{"formula": "BiAgOF2", "sg": "Cmcm", "xc": "r2SCAN", "conduction-band density-of-states effective mass [m0]": 0.60, "effective density of states in the conduction band at 300 K [cm⁻³]": 1.2e+19, "energy separation between the two lowest conduction bands [eV]": 1.34, "effective mass of holes [m0]": 2.5, "hole DOS effective mass [m0]": 5.2, "effective density of states in the valence band at 300 K [cm⁻³]": 2.9e+20}
{"formula": "RhCaLiH6", "sg": "F-43m", "xc": "r2SCAN", "conduction-band density-of-states effective mass [m0]": 1.1, "effective density of states in the conduction band at 300 K [cm⁻³]": 2.8e+19, "energy separation between the two lowest conduction bands [eV]": 3.16, "effective mass of holes [m0]": 1.8, "hole DOS effective mass [m0]": 15, "effective density of states in the valence band at 300 K [cm⁻³]": 1.4e+21}
{"formula": "Cr2NiSrO8", "sg": "R-3", "xc": "r2SCAN+U", "conduction-band density-of-states effective mass [m0]": 13, "effective density of states in the conduction band at 300 K [cm⁻³]": 1.2e+21, "energy of the next same-spin conduction band above the lowest conduction band [eV]": 0.00, "spin splitting between the conduction band edges [eV]": 0.02, "effective mass of holes [m0]": 4.2, "hole DOS effective mass [m0]": 9.0}
{"formula": "C14H16NiO2P2Se4", "sg": "P-1", "xc": "r2SCAN+rVV10", "conduction-band density-of-states effective mass [m0]": 7.1, "effective density of states in the conduction band at 300 K [cm⁻³]": 4.8e+20, "energy separation between the two lowest conduction bands [eV]": 0.69, "effective mass of holes [m0]": 26, "hole DOS effective mass [m0]": 12, "effective density of states in the valence band at 300 K [cm⁻³]": 1.1e+21}
{"formula": "C16H8I2N2O2", "sg": "P21/c", "xc": "r2SCAN+rVV10", "conduction-band density-of-states effective mass [m0]": 6.4, "effective density of states in the conduction band at 300 K [cm⁻³]": 4.1e+20, "energy separation between the two lowest conduction bands [eV]": 0.00, "effective mass of holes [m0]": 6.6, "hole DOS effective mass [m0]": 9.3, "effective density of states in the valence band at 300 K [cm⁻³]": 7.1e+20}
{"formula": "Li2KI3", "sg": "P-4m2", "xc": "r2SCAN+rVV10", "conduction-band density-of-states effective mass [m0]": 0.35, "effective density of states in the conduction band at 300 K [cm⁻³]": 5.2e+18, "energy separation between the two lowest conduction bands [eV]": 0.46, "effective mass of holes [m0]": 1.4, "hole DOS effective mass [m0]": 6.2, "effective density of states in the valence band at 300 K [cm⁻³]": 3.8e+20}
{"formula": "Rb3SnBr6", "sg": "R-3", "xc": "r2SCAN+rVV10", "conduction-band density-of-states effective mass [m0]": 2.2, "effective density of states in the conduction band at 300 K [cm⁻³]": 8.4e+19, "energy separation between the two lowest conduction bands [eV]": 3.24, "effective mass of holes [m0]": 7.7, "hole DOS effective mass [m0]": 5.4, "effective density of states in the valence band at 300 K [cm⁻³]": 3.2e+20}
{"formula": "GaCuTeSe", "sg": "Cc", "xc": "r2SCAN+rVV10", "conduction-band density-of-states effective mass [m0]": 0.084, "effective density of states in the conduction band at 300 K [cm⁻³]": 6.1e+17, "energy separation between the two lowest conduction bands [eV]": 1.11, "effective mass of holes [m0]": 0.47, "hole DOS effective mass [m0]": 0.58, "effective density of states in the valence band at 300 K [cm⁻³]": 1.1e+19}
{"formula": "WBa2O5", "sg": "Pnma", "xc": "r2SCAN", "conduction-band density-of-states effective mass [m0]": 4.6, "effective density of states in the conduction band at 300 K [cm⁻³]": 2.5e+20, "energy separation between the two lowest conduction bands [eV]": 0.00, "effective mass of holes [m0]": 6.1, "hole DOS effective mass [m0]": 9.9, "effective density of states in the valence band at 300 K [cm⁻³]": 7.8e+20}
{"formula": "AlKF4", "sg": "P21/m", "xc": "r2SCAN", "conduction-band density-of-states effective mass [m0]": 0.57, "effective density of states in the conduction band at 300 K [cm⁻³]": 1.1e+19, "energy separation between the two lowest conduction bands [eV]": 2.02, "effective mass of holes [m0]": 8.0, "hole DOS effective mass [m0]": 15, "effective density of states in the valence band at 300 K [cm⁻³]": 1.4e+21}
{"formula": "AlBiS3", "sg": "P21/c", "xc": "r2SCAN+rVV10", "conduction-band density-of-states effective mass [m0]": 2.6, "effective density of states in the conduction band at 300 K [cm⁻³]": 1.1e+20, "energy separation between the two lowest conduction bands [eV]": 0.00, "effective mass of holes [m0]": 1.1, "hole DOS effective mass [m0]": 1.2, "effective density of states in the valence band at 300 K [cm⁻³]": 3.4e+19}
{"formula": "CrFeKF6", "sg": "C2/c", "xc": "r2SCAN+U", "conduction-band density-of-states effective mass [m0]": 21, "effective density of states in the conduction band at 300 K [cm⁻³]": 2.4e+21, "energy of the next same-spin conduction band above the lowest conduction band [eV]": 0.00, "spin splitting between the conduction band edges [eV]": 0.75, "hole DOS effective mass [m0]": 34, "effective density of states in the valence band at 300 K [cm⁻³]": 5.1e+21}
{"formula": "TiInAg3Se4", "sg": "P-43m", "xc": "r2SCAN+rVV10", "conduction-band density-of-states effective mass [m0]": 2.6, "effective density of states in the conduction band at 300 K [cm⁻³]": 1e+20, "energy separation between the two lowest conduction bands [eV]": 0.37, "effective mass of holes [m0]": 0.75, "hole DOS effective mass [m0]": 1.9, "effective density of states in the valence band at 300 K [cm⁻³]": 6.8e+19}
{"formula": "IrCaF5", "sg": "C2/c", "xc": "r2SCAN", "conduction-band density-of-states effective mass [m0]": 5.2, "effective density of states in the conduction band at 300 K [cm⁻³]": 3e+20, "energy separation between the two lowest conduction bands [eV]": 1.15, "effective mass of holes [m0]": 4.5, "hole DOS effective mass [m0]": 7.7, "effective density of states in the valence band at 300 K [cm⁻³]": 5.4e+20}
{"formula": "Lu2CuO4", "sg": "I4/mmm", "xc": "r2SCAN", "conduction-band density-of-states effective mass [m0]": 2.6, "effective density of states in the conduction band at 300 K [cm⁻³]": 1.1e+20, "energy of the next same-spin conduction band above the lowest conduction band [eV]": 4.46, "effective mass of holes [m0]": 0.47, "hole DOS effective mass [m0]": 2.8, "effective density of states in the valence band at 300 K [cm⁻³]": 1.1e+20}
{"formula": "ReK3Cl7", "sg": "Cm", "xc": "r2SCAN+rVV10", "conduction-band density-of-states effective mass [m0]": 23, "effective density of states in the conduction band at 300 K [cm⁻³]": 2.8e+21, "energy of the next same-spin conduction band above the lowest conduction band [eV]": 0.00, "effective mass of holes [m0]": 28, "hole DOS effective mass [m0]": 13, "effective density of states in the valence band at 300 K [cm⁻³]": 1.2e+21}